DFT results

HSE06 gives Ba₃BiAs₄ (Immm, No. 71) a unit cell volume of 539.1 Å³, a number of formula units Z of 2 and a volume per atom of 33.69 Å³.
r2SCAN predicts that CaPdAl (Pbcm, No. 57) has a unit cell volume of 249.8 Å³ and a number of atoms in the cell of 12.